At the LDA level, trigonal Ti5TaC4Si2 (P-3m1) shows a unit cell volume (Z = 1) of 140.6 Å³. According to PBEsol, A15 AlMo3 (Pm-3n) has a unit cell volume of 119.3 Å³, a number of formula units Z of 2 and a volume per atom of 14.91 Å³. At the WC level, orthorhombic AuKSe (Cmcm) (remark: doubtful: it relaxed to a cell whose proportions differ from the given one's by over 8%) shows a unit cell volume (Z = 4) of 345.7 Å³ and a volume per atom of 28.81 Å³. At the PBE level, Ca2FeI6 (Fm-3m) shows a unit cell volume of 1262 Å³ and a number of atoms in the cell of 36. According to PBE+D3(BJ), monoclinic WNbSe4 (C2/m) has a unit cell volume (Z = 4) of 490.1 Å³ and a volume per atom of 20.42 Å³. According to r²SCAN, CaO2 (Pa-3) has a unit cell volume of 159.9 Å³, a number of atoms in the cell of 12 and a volume per atom of 13.33 Å³. At the r2SCAN+rVV10 level, Ta2BSe2 (R-3m) shows a unit cell volume (hexagonal axes, 15 atoms) of 260.9 Å³. According to HSE06, orthorhombic AlWB (Cmcm) has a unit cell volume (12 atoms) of 137.8 Å³ and a volume per atom of 11.48 Å³. At the r²SCAN level, rhombohedral Sn2Ni4MgLu (R-3m) shows a unit cell volume (hexagonal axes) of 364.6 Å³ and a number of formula units Z of 3. According to PET-OMAD-S+D3(BJ) (machine-learned potential), Bi2Sb2STe5 (P2/m) has a unit cell volume of 291.2 Å³ and a number of atoms in the cell of 10. At the r²SCAN level, rhombohedral Al4InLu3O12 (R3) shows a unit cell volume (hexagonal axes, Z = 3) of 603.7 Å³. At the BLYP level, tetragonal LiOH (P4/nmm) shows a unit cell volume (6 atoms) of 64.14 Å³. According to PBEsol, YRh5 (P6/mmm) has a unit cell volume of 98.02 Å³, a number of atoms in the cell of 6 and a volume per atom of 16.34 Å³. At the PBE level, C3Si5 (C2/c) shows a unit cell volume (32 atoms) of 414.4 Å³. According to LDA, ZrAl (P4/mmm) has a unit cell volume (2 atoms) of 36.75 Å³. According to r²SCAN, rhombohedral ThPd3Ba4O12 (R-3m) has a unit cell volume (hexagonal axes, 60 atoms) of 912.6 Å³. At the MACE-MPA-0 (machine-learned potential) level, CuNb2S6 (P-1) shows a unit cell volume (Z = 1) of 198.6 Å³. At the r²SCAN level, Mg2NiRh (P4/mmm) shows a unit cell volume (4 atoms) of 56.84 Å³. According to r²SCAN, rhombohedral SnPdTe (R3) has a unit cell volume (hexagonal axes, Z = 12) of 851.0 Å³. At the r2SCAN+D3(BJ) level, hexagonal SnO2 (P63mc) shows a unit cell volume (Z = 2) of 77.19 Å³. At the PET-OMAD-S (machine-learned potential) level, orthorhombic GaMg6Sb (Pmm2) shows a unit cell volume of 172.9 Å³ and a number of atoms in the cell of 8. According to PBEsol, tetragonal GaCoFeRu (P42/mmc) has a unit cell volume (8 atoms) of 97.65 Å³. At the r²SCAN level, CuMgMo2N3 (Pc) shows a unit cell volume (70 atoms) of 717.5 Å³. According to r²SCAN, hexagonal MgAg7 (P-6m2) has a unit cell volume of 138.9 Å³ and a number of formula units Z of 1.